r2SCAN + SOC run on GeMgSe2 (P-3m1), valence-band holes (remark: The undoped crystal's own electrons and holes change the coefficient by 10 μV/K or more up to 10¹⁸ per cm³ at 900 K, and the second set's often at heavier doping and lower temperature too. Those values hang on the gap, and on giving electrons and holes the same relaxation time. r2SCAN usually makes a gap too narrow. HSE06 gives these bands a gap of 1.33 eV) finished: Seebeck coefficient α for a doping density of 1e+18/cm³ at 900 K = 671 uV/K, Seebeck coefficient α for a doping density of 1e+19/cm³ at 900 K = 492 uV/K, Seebeck coefficient α for a doping density of 1e+20/cm³ at 900 K = 296 uV/K, Seebeck coefficient α for a doping density of 1e+21/cm³ at 900 K = 115 uV/K
DFT-r2SCAN run on HfRhSi2 (Pnma) finished: density of states at the Fermi level with spin-orbit coupling = 0.41 per eV per atom, cohesive energy Ec including the spin-orbit interaction = 5.94 eV atom⁻¹
DFT-r2SCAN run on FrLi3S2 (C2/m) finished: effective mass of holes at 14° to the ab-plane normal = 0.68 m_0, effective mass of holes in the b direction = 3.1 m_0, effective hole mass along a direction 14° from the a axis = 4.3 m_0
rVV10 run on Mo4STe7 (P1), neutral Mo vacancy (site 2 of 4), 24-atom cell, from the pure elements finished: energy of formation = 2.56 eV
r2SCAN+rVV10 run on RbLuO2(0001) [R-3m] on a zinc oxide (0001)A [P63mc] substrate finished: W_sep = 0.555 J/m^2, minimum distance across the interface d_min = 2.88 angstrom
r2SCAN+rVV10 run on C9H3Cl2NO2S (C2/c) finished: nearest-neighbour C–H distance = 1.08 angstrom, nearest-neighbour C–N distance = 1.31 angstrom, nearest-neighbour spacing d(C–C) = 1.36 angstrom, nearest-neighbour C–O distance = 1.36 angstrom, nearest-neighbour C–S distance = 1.71 angstrom, nearest-neighbour C–Cl distance = 1.72 angstrom
r2SCAN+U run on A-site-ordered perovskite Cu3Fe4O12Y finished: bulk modulus B = 211 GPa
DFT-r2SCAN run on AgSiBO4 (I-4) finished: rms thermal displacement of Ag atoms parallel to c at 298 K = 0.111 angstrom, root-mean-square displacement of silver perpendicular to the c axis at 298 K = 0.091 angstrom, rms thermal displacement of Si atoms parallel to c at 298 K = 0.064 angstrom, root-mean-square displacement of silicon perpendicular to the c axis at 298 K = 0.061 angstrom, rms thermal displacement of B atoms parallel to c at 298 K = 0.073 angstrom, root-mean-square displacement of boron perpendicular to the c axis at 298 K = 0.071 angstrom